| crystal | space group | theory | result |
|---|---|---|---|
| BeMgSi₂P₄ | I4̄, no. 82 | LAK | unit cell volume 303.5 Å³; number of formula units Z 2; volume per atom 18.97 Å³ |
| Ni₃Fe | P4/mmm, no. 123 | r2SCAN | cell volume V (Z = 1) 43.36 Å³ |
| A15 AuTa₃ | Pm3̄n, no. 223 | r2SCAN | conventional cell volume 141.3 Å³; number of formula units Z 2; volume per atom 17.66 Å³ |
| SnHf₂GeO₈ | I4̄m2, no. 119 | PBEsol | volume of the conventional unit cell 294.9 Å³; number of formula units Z 2; volume per atom 12.29 Å³ |
| YFrSe₂ | R3̄m, no. 166 | PET-MAD-S 1.6+D3(BJ) (machine-learned potential) | conventional cell volume (hexagonal axes, Z = 3) 399.2 Å³ |
| SnNbTi₂ | Cmcm, no. 63 | MACE-MPA-0 (machine-learned potential) | cell volume V (Z = 4) 287.7 Å³ |
| Bi₄InCuBa₄ | Pnma, no. 62 | r²SCAN+rVV10 | unit cell volume (40 atoms) 1537 Å³ |
| YScInN3 | Cmcm | PBE | volume of the conventional unit cell 316.6 Å³; number of atoms in the cell 24 |
| Y2NiPdSi | Cm | PET-OMat-S (machine-learned potential) | unit cell volume (10 atoms) 191.7 Å³; volume per atom 19.17 Å³ |
| SnMg₃Te₄ | R3̄m, no. 166 | PBEsol | volume of the unit cell (hexagonal axes) 652.9 Å³; number of atoms in the cell 24 |
| HfW3C2N2 | R-3m | HSE06 | unit cell volume (hexagonal axes, Z = 3) 254.1 Å³ |
| MgCdSe2 | P-4m2 | PET-OMAD-S (machine-learned potential) | cell volume V 108.5 Å³; number of formula units Z 1 |
| CoCa₄O₅ | I4/m, no. 87 | r²SCAN+U+rVV10 | unit cell volume (20 atoms) 255.4 Å³; volume per atom 12.77 Å³ |
| Al₂Ag₂MgLa | P3̄m1, no. 164 | r2SCAN | unit cell volume 129.5 Å³; number of atoms in the cell 6 |
| SnGe | I4̄m2, no. 119 | r2SCAN | volume of the unit cell 346.2 Å³; number of formula units Z 6 |
| Ga₅In₂P₇ | I4̄m2, no. 119 | PBEsol | unit cell volume 603.0 Å³; number of atoms in the cell 28 |
| Ga₂In₅PSb₆ | R3m, no. 160 | PBEsol | cell volume V (hexagonal axes, 42 atoms) 1324 Å³; volume per atom 31.52 Å³ |
| beryllium selenide | P4₂/mnm, no. 136 | PBEsol | unit cell volume 141.5 Å³; number of atoms in the cell 8 |
| ordered Zr₀.₅Ti₀.₅O₂ | C2/m, no. 12 | rigid-ion Morse (force field) | unit-cell volume 312.3 Å³; number of atoms in the cell 24 |
| WV₂TiSi₂ | Pm, no. 6 | PET-OMAD-S (machine-learned potential) | unit cell volume (Z = 1) 82.63 Å³ |
| Zn₂Pd | P3̄m1, no. 164 | PBEsol | volume of the unit cell 42.61 Å³; number of formula units Z 1 |
| Ba6Se5 | C2/m | r2SCAN | volume of the conventional unit cell (22 atoms) 878.6 Å³ |
| AlAu | P6/mmm, no. 191 | r²SCAN-L | volume of the unit cell 117.7 Å³; number of atoms in the cell 6 |
| ZrSe2 | P42/nmc | PBE | cell volume (6 atoms) 145.1 Å³; volume per atom 24.19 Å³ |
| yttrium gallium garnet (YGG) | - | PBEsol | unit cell volume (160 atoms) 1843 Å³; volume per atom 11.52 Å³ |
| gallium orthovanadate | I4̄, no. 82 | r2SCAN | cell volume (Z = 2) 233.5 Å³ |
| CaRh(OH)Te2 | R3m | r²SCAN+rVV10 | unit cell volume (hexagonal axes) 344.2 Å³; number of atoms in the cell 18 |
| BaZnP2O7 | P-1 | PBE+D3 | cell volume (Z = 2) 289.5 Å³; volume per atom 13.16 Å³ |
| PO2 | R3m | r2SCAN | conventional cell volume (hexagonal axes, 18 atoms) 269.6 Å³; volume per atom 14.98 Å³ |
| C₁₅H₂₀N₄ | C2/m, no. 12 | r²SCAN+rVV10 | unit cell volume (Z = 4) 1150 Å³ |
| Mo₂VNb | P4/mmm, no. 123 | r²SCAN+rVV10 | unit cell volume (4 atoms) 62.22 Å³; volume per atom 15.56 Å³ |
| Pt₂Zr | I4/mmm, no. 139 | r2SCAN | unit-cell volume 104.9 Å³; number of formula units Z 2; volume per atom 17.48 Å³ |